Calculated properties

formula & symmetry & theory & remark & electron effective mass [m₀] \\
\hline
Cu2SiSe3 & No. 9 & r2SCAN meta-GGA & - & 0.14 \\
Al12CaO19 & No. 186 & r2SCAN meta-GGA & - & 0.45 \\
CsSb2F11 & No. 14 & r2SCAN meta-GGA & - & 1.00 \\
MnSb2Te4 & No. 12 & r²SCAN+rVV10 & - & 0.50 \\
Ag2PdP2O7 & C2/c & r2SCAN meta-GGA & - & 2.40 \\
GaInK2S4 & No. 82 & HSE06 hybrid DFT & - & 0.35 \\
BeCsF3 & No. 62 & r2SCAN meta-GGA & - & 0.53 \\
InTlI2 & No. 38 & r²SCAN+rVV10 & - & 0.27 \\
Na5NpO4 & C2/m & r2SCAN meta-GGA & - & 0.83 \\
KHI & No. 160 & r²SCAN+rVV10 & - & 0.59 \\
Al2Ga2InP5 & No. 119 & DFT (PBEsol) & - & 0.29 \\
RbCuPS4 & I4/mcm & r²SCAN+rVV10 & - & 2.40 \\
AgAlS2 & R-3m & v2-sregTM & - & 0.42 \\
Ba2Li2PAs & No. 187 & DFT-LDA & doubtful & 0.36 \\
NaCl-type AgF & - & HSE06 with spin–orbit coupling & - & 0.43 \\
Al2CaS4 & No. 97 & r2SCAN meta-GGA & doubtful & 0.55 \\